compound & case & functional & remark & defect formation energy (q = +2) [eV] & defect formation energy (q = +1) [eV] & defect formation energy (q = 0) [eV] & defect formation energy (q = -1) [eV] \\
\hline
amorphous Al$_{40}$O$_{60}$ & vanadium substitutional on Al, mean over sites, Fermi level at the valence band's top, against bcc V and fcc Al & r2SCAN meta-GGA & the same calculation in HSE06 failed its lab check; a learned potential made the glass & -0.17 & 0.39 & 2.27 & 6.20 \\